First-principles data

Q: What does r²SCAN give for MnNi2P in P4/mmm?
A: The unit-cell volume (4 atoms) is 44.74 Å³.

Task: estimate the MACE-MPA-0 (machine-learned potential) result for TiSiO4 in Cmmm.
Answer: unit-cell volume 111.1 Å³ and number of formula units Z 2